According to PBEsol, Mg2ZnO3 (P-3m1) has a conventional cell volume (Z = 1) of 56.83 Å³ and a volume per atom of 9.471 Å³.
At the HSE06 level, Nb (columbium) (Cccm) shows a volume of the conventional unit cell (12 atoms) of 220.2 Å³ and a volume per atom of 18.35 Å³.